First-principles data

1. half-Heusler SnPtZr: PET-OMat-S (machine-learned potential) conventional cell volume (12 atoms) 263.4 Å³
2. RuCoPtSi6 [Imm2]: GGA-PBE (remark: doubtful) conventional cell volume 264.6 Å³, number of formula units Z 2
3. CuCoNi2 [F-43m]: PET-OMat-S (machine-learned potential) conventional cell volume 177.7 Å³, number of formula units Z 4, volume per atom 11.11 Å³
4. GaPt2Si [Pmn21, #31]: r2SCAN meta-GGA conventional cell volume 123.2 Å³, number of atoms in the cell 8, volume per atom 15.40 Å³
5. GdPdPt4 [F-43m]: r2SCAN meta-GGA conventional cell volume 421.7 Å³, number of atoms in the cell 24
6. TlFeO4H3 [P1, #1]: r²SCAN+U+rVV10 conventional cell volume (18 atoms) 202.0 Å³
7. Al4CuIr2 [R-3m, #166]: vdW-DF-C09 conventional cell volume (hexagonal axes) 311.3 Å³, number of atoms in the cell 21
8. SnSi4Ge5 [Cm, #8]: SevenNet-0 (machine-learned potential) conventional cell volume 462.0 Å³, number of formula units Z 2, volume per atom 23.10 Å³
9. TaSiC2 [Pm]: GGA-PBE conventional cell volume 248.1 Å³, number of formula units Z 5
10. InAlPSb [P-4m2]: SG4 conventional cell volume (8 atoms) 214.7 Å³
11. indium monoselenide [R-3m, #166]: HSE06+D3 conventional cell volume (hexagonal axes, Z = 6) 363.7 Å³
12. GeSb2Se4 [R3m, #160]: optB88-vdW conventional cell volume (hexagonal axes, Z = 3) 584.5 Å³
13. antifluorite magnesium stannide: GGA-PBE conventional cell volume 315.3 Å³, number of atoms in the cell 12, volume per atom 26.28 Å³
14. ZrCuRbSe3 [Cmcm, #63]: revTPSS conventional cell volume (Z = 4) 607.9 Å³
15. Mn4S3Se [Cm, #8]: HSE06 hybrid DFT (remark: not the ground state) conventional cell volume 380.4 Å³, number of formula units Z 2
16. Au2AgGa [P4/mmm]: PET-OMat-S (machine-learned potential) conventional cell volume (Z = 1) 71.66 Å³